Simulation summary

At the Eliashberg theory (on r²SCAN's linear response, with PBEsol's spin-orbit correction) level, TiPt5Cd2 (P4/mmm) (spin-orbit: if heavy) shows a superconducting critical temperature T$_{c}$ (isotropic Migdal–Eliashberg, r2SCAN, with any spin–orbit coupling correction) of 0.0 K, an anisotropic Eliashberg T$_{c}$ (r2SCAN, with any spin-orbit correction) of 0.0 K, a λ$_{ep}$ (r2SCAN, with any SOC correction) of 0.20, a logarithmic average phonon frequency ω$_{log}$ in r2SCAN, including any spin-orbit correction of 10.8 meV, a linear specific heat coefficient γ$_{el}$ (r2SCAN, incl. any SOC correction) of 5.99 mJ/(mol K²) and a λ$_{ep}$⟨(ħω)²⟩ of 37 meV².
According to isotropic Eliashberg theory in r²SCAN, titanium niobium nitride (Ti$_{4}$NbN$_{4}$) (P3m1, #156) has a superconducting critical temperature T$_{c}$ (isotropic Migdal–Eliashberg, r2SCAN, with any spin–orbit coupling correction) of 8.6 K.